DFT results

RuScZn5 [#123] was studied in r2SCAN meta-GGA, where its mean atomic volume equals 17 Å3/atom.
Au5Ba2Pd5 [#47] was studied in r2SCAN meta-GGA, where its Im ε_inter at ħω = 3 eV equals 11 and its Im ε_inter at ħω = 5 eV equals 5.4.
Within r2SCAN with HSE06 band edges, carbon on the oxygen site in Ba4O19Sb6 [#197] (site 24f at 0.02 0.29 0.66) is found to have a number of unpaired spins in charge state +4 of 0.00, a number of unpaired spins in charge state +2 of 0.00, a number of unpaired spins in charge state +1 of 1, a number of unpaired spins in charge state 0 of 0.00 and a number of unpaired spins in charge state -1 of 1.
Within r2SCAN+rVV10 with HSE06 band edges, Se vacancy in AgAlSiSe4 [I-4] is found to have a (0/+2) transition level above the valence band of 0.44 eV, a (0/+2) transition level below the conduction band of 2.50 eV, a (-1/0) acceptor level above the valence band of 1.82 eV, a (-1/0) acceptor level below the conduction band of 1.12 eV, a (-2/-1) double acceptor level above the valence band of 2.49 eV and a (-2/-1) double acceptor level below the conduction band of 0.44 eV.